Calculated properties

- WC-type HfS: DFT-r2SCAN shear modulus 101 GPa, tensile modulus 251 GPa, Poisson ratio 0.24, crystal density 10.2 g/cm^3, K 159 GPa, universal anisotropic index 0.50
- Ag₃Au₃In₂ in Pmmm, orthorhombic: DFT-r2SCAN shear modulus 21.1 GPa, tensile modulus 59.5 GPa, Poisson ratio 0.41, crystal density 12.9 g/cm^3, K 107 GPa, universal anisotropic index 2.2